Formula & Space group & Method & Result \\
\hline
LuAgSe$_{2}$ & P$\bar{4}$2$_{1}$m & r²SCAN+D4 & cell volume (8 atoms) 185.4 Å³; volume per atom 23.18 Å³ \\
beta-cuprous aluminum tetrachloride & - & r²SCAN+rVV10 & unit cell volume 563.3 Å³; number of atoms in the cell 24 \\
HfMn3CuZn & R3m & HSE06 hybrid DFT & unit-cell volume (hexagonal axes, Z = 3) 234.4 Å³; volume per atom 13.02 Å³ \\
LiCu$_{6}$Ge & P$\bar{6}$m2 & DFT-LDA & unit-cell volume 91.36 Å³; number of formula units Z 1 \\
Rb$_{2}$SnCdI$_{6}$ & P4/m & PET-OMat-S (machine-learned potential) & unit-cell volume (Z = 1) 447.3 Å³ \\
carbon tetrafluoride (CF$_{4}$) & C2/c & HSE06+D3 & conventional cell volume (Z = 4) 268.3 Å³; volume per atom 13.41 Å³ \\
Pd$_{2}$AgAu & P2/m & r2SCAN meta-GGA & unit-cell volume 64.28 Å³; number of formula units Z 1 \\
orthorhombic lanthanum gallate & Pnma & r2SCAN meta-GGA & volume of the unit cell 236.4 Å³; number of formula units Z 4; volume per atom 11.82 Å³ \\
RbTlI$_{2}$Br$_{2}$ & C2/c & HSE06 hybrid DFT & unit cell volume 1124 Å³; number of formula units Z 4; volume per atom 46.83 Å³ \\
Ag$_{4}$Si$_{2}$TeSe$_{5}$ & Cm & PET-MAD-S 1.6 (machine-learned potential) & unit cell volume 614.3 Å³; number of atoms in the cell 24 \\
Cs$_{2}$SrCl$_{4}$ & I4/mmm & PBEsol+D3 & unit cell volume (Z = 2) 523.5 Å³ \\
Heusler Co$_{2}$FeGe & - & DFT (PBEsol) & volume of the conventional unit cell 181.9 Å³; number of atoms in the cell 16; volume per atom 11.37 Å³ \\
KRh$_{2}$SbP & I4mm & r2SCAN meta-GGA & unit-cell volume (Z = 2) 227.0 Å³ \\
CdAsP & I2$_{1}$2$_{1}$2$_{1}$ & r²SCAN+rVV10 & cell volume V 280.7 Å³; number of atoms in the cell 12 \\
Be1 Mg3 S2 Se1 Te1 & Cm & r2SCAN meta-GGA & unit cell volume (16 atoms) 379.0 Å³; volume per atom 23.69 Å³ \\
LuCu$_{6}$S$_{8}$ & Fm$\bar{3}$m & HSE06 hybrid DFT & unit cell volume 1350 Å³; number of formula units Z 4 \\
antiperovskite Sr$_{3}$SnO & Pm$\bar{3}$m & MACE-MPA-0 (machine-learned potential) & cell volume V 137.4 Å³; number of atoms in the cell 5; volume per atom 27.49 Å³ \\
BiScO3 & Pnma & r2SCAN meta-GGA & cell volume V 261.6 Å³; number of formula units Z 4 \\
Ba3Sn2S7 & P21/c & r²SCAN+rVV10 & cell volume 1381 Å³; number of formula units Z 4 \\
Si$_{4}$C$_{3}$Ge & P$\bar{4}$3m & PBE+D3(BJ) & unit cell volume (8 atoms) 100.5 Å³ \\
Sc$_{3}$AlN$_{4}$ & P6$_{3}$mc & r2SCAN meta-GGA & cell volume V (16 atoms) 182.9 Å³; volume per atom 11.43 Å³ \\
cubic scandium nitride & - & DFT (PBE) & unit cell volume 91.81 Å³; number of atoms in the cell 8 \\
BaCu$_{2}$Al & R$\bar{3}$m & r2SCAN meta-GGA & conventional cell volume (hexagonal axes) 275.5 Å³; number of atoms in the cell 12 \\
Rh$_{3}$GaSb & Pnma & r2SCAN meta-GGA & cell volume V 325.0 Å³; number of formula units Z 4 \\